Q: What does DFT (r2SCAN) give for magnesium molybdate [I41/amd, no. 141]?
A: The splitting of the top two valence bands is 0.00 eV.

Q: What does r²SCAN+rVV10 give for C14H11ClN2O4S [P21]?
A: The splitting of the top two valence bands is 0.00 eV.

Task: estimate the r²SCAN+rVV10 result for CH3NH3AsO2·H2O [P21, no. 4].
Answer: splitting of the top two valence bands 0.76 eV

Q: What does r²SCAN+rVV10 give for Hg2LiKCl6 [R-3, no. 148]?
A: The splitting of the top two valence bands is 0.00 eV.

Task: estimate the DFT (r2SCAN) result for open-framework silicon (Si24) [Cmcm, no. 63].
Answer: splitting of the top two valence bands 0.07 eV

Q: What does DFT (r2SCAN) give for La3IO8 [Cmcm]?
A: The splitting of the top two valence bands is 0.01 eV.

Q: What does r²SCAN+rVV10 give for Li4Dy3HoTe8 [R-3m]?
A: The splitting of the top two valence bands is 0.00 eV.

Task: estimate the DFT (r2SCAN) result for LiSnPO5H [P-1, no. 2].
Answer: splitting of the top two valence bands 1.54 eV